{"formula": "Pb3ZrTi2O9", "sg": "No. 8", "xc": "r2SCAN meta-GGA", "elastic constant C44 [GPa]": 69.4, "elastic constant C55 [GPa]": 24.3, "elastic constant C66 [GPa]": 45.1, "elastic constant C15 [GPa]": -29.7, "elastic constant C25 [GPa]": 10.6, "elastic constant C35 [GPa]": -37.7}
{"formula": "LaFe2Ga", "sg": "Pmma", "xc": "r2SCAN meta-GGA", "elastic constant C44 [GPa]": 42.4, "elastic constant C55 [GPa]": 21.6, "elastic constant C66 [GPa]": 64.0}
{"formula": "La2MgNi2Al3", "sg": "No. 8", "xc": "r2SCAN meta-GGA", "elastic constant C11 [GPa]": 66.0, "elastic constant C12 [GPa]": 61.0, "elastic constant C13 [GPa]": 48.2, "elastic constant C22 [GPa]": 135, "elastic constant C23 [GPa]": 58.3, "elastic constant C33 [GPa]": 109}
{"formula": "Y2ON", "sg": "No. 166", "xc": "r2SCAN meta-GGA", "elastic constant C11 [GPa]": 315, "elastic constant C12 [GPa]": 86.1, "elastic constant C13 [GPa]": 97.5, "elastic constant C33 [GPa]": 283, "elastic constant C44 [GPa]": 118, "elastic constant C14 [GPa]": 13.1}
{"formula": "La6MnSb2", "sg": "No. 189", "xc": "r2SCAN+rVV10", "elastic constant C11 [GPa]": 69.6, "elastic constant C12 [GPa]": 26.3, "elastic constant C13 [GPa]": 31.0, "elastic constant C33 [GPa]": 64.5, "elastic constant C44 [GPa]": 27.9}
{"formula": "MgCdTe2", "sg": "No. 38", "xc": "r2SCAN+rVV10", "elastic constant C11 [GPa]": 55.2, "elastic constant C12 [GPa]": 12.9, "elastic constant C13 [GPa]": 21.9, "elastic constant C22 [GPa]": 34.6, "elastic constant C23 [GPa]": 16.4, "elastic constant C33 [GPa]": 27.2}
{"formula": "Zr4O5N2", "sg": "No. 1", "xc": "r2SCAN meta-GGA", "elastic constant C44 [GPa]": 112, "elastic constant C55 [GPa]": 134, "elastic constant C66 [GPa]": 133, "elastic constant C14 [GPa]": -2.9, "elastic constant C15 [GPa]": -3.0, "elastic constant C16 [GPa]": -1.1}
{"formula": "Mg2Pt2Zn3", "sg": "No. 12", "xc": "r2SCAN meta-GGA", "elastic constant C11 [GPa]": 176, "elastic constant C12 [GPa]": 96.5, "elastic constant C13 [GPa]": 70.0, "elastic constant C22 [GPa]": 166, "elastic constant C23 [GPa]": 115, "elastic constant C33 [GPa]": 176}
{"formula": "NiPd2Sb2", "sg": "No. 72", "xc": "r2SCAN meta-GGA", "elastic constant C11 [GPa]": 153, "elastic constant C12 [GPa]": 85.9, "elastic constant C13 [GPa]": 85.0, "elastic constant C22 [GPa]": 195, "elastic constant C23 [GPa]": 74.9, "elastic constant C33 [GPa]": 206}
{"formula": "Ga2S3", "sg": "No. 8", "xc": "r2SCAN+rVV10 and r2SCAN", "elastic constant C46 [GPa]": -0.8}
{"formula": "Ni3Sn(PO4)4", "sg": "Pm", "xc": "r2SCAN+U", "elastic constant C11 [GPa]": 138, "elastic constant C12 [GPa]": 16.7, "elastic constant C13 [GPa]": 38.1, "elastic constant C22 [GPa]": 158, "elastic constant C23 [GPa]": 11.0, "elastic constant C33 [GPa]": 144}
{"formula": "RbAlS3", "sg": "No. 9", "xc": "r2SCAN+rVV10", "elastic constant C11 [GPa]": 21.7, "elastic constant C12 [GPa]": 15.9, "elastic constant C13 [GPa]": 11.3, "elastic constant C22 [GPa]": 31.7, "elastic constant C23 [GPa]": 11.4, "elastic constant C33 [GPa]": 64.5}
{"formula": "ZrTa2Te6", "sg": "No. 12", "xc": "r2SCAN+rVV10", "elastic constant C44 [GPa]": 27.3, "elastic constant C55 [GPa]": 18.8, "elastic constant C66 [GPa]": 23.3, "elastic constant C15 [GPa]": 2.6, "elastic constant C25 [GPa]": 6.1, "elastic constant C35 [GPa]": 15.2}
{"formula": "Ba2VO4", "sg": "P21/c", "xc": "r2SCAN+U", "elastic constant C11 [GPa]": 103, "elastic constant C12 [GPa]": 45.0, "elastic constant C13 [GPa]": 47.5, "elastic constant C22 [GPa]": 145, "elastic constant C23 [GPa]": 47.8, "elastic constant C33 [GPa]": 105}
{"formula": "Sc4Zn3Ge", "sg": "No. 166", "xc": "r2SCAN meta-GGA", "elastic constant C11 [GPa]": 167, "elastic constant C12 [GPa]": 52.8, "elastic constant C13 [GPa]": 35.8, "elastic constant C33 [GPa]": 177, "elastic constant C44 [GPa]": 40.3, "elastic constant C14 [GPa]": -23.3}
{"formula": "CuV3O8", "sg": "No. 2", "xc": "r2SCAN meta-GGA", "elastic constant C44 [GPa]": 44.9, "elastic constant C55 [GPa]": 51.1, "elastic constant C66 [GPa]": 44.2, "elastic constant C14 [GPa]": -13.8, "elastic constant C15 [GPa]": -3.7, "elastic constant C16 [GPa]": -10.9}